DFT (r2SCAN) run on Mg4ZnSeTe4 in Cm, +0.75% biaxial strain in the (001) plane finished: atomic volume = 31.3 Å3/atom
DFT-PBEsol run on MgCdZnHgS4 in Pmm2 finished: atomic volume = 22.9 Å3/atom
DFT (r2SCAN) run on monoclinic Zn₄IrMn in C2/m, no. 12, +1.5% uniaxial strain along [100] finished: atomic volume = 13.8 Å3/atom
DFT-PBEsol run on tetragonal ordered Sc₀.₂₅Ga₀.₂₅Al₀.₅N in P4̄2m, no. 111, +1% biaxial strain in the (001) plane finished: atomic volume = 11.7 Å3/atom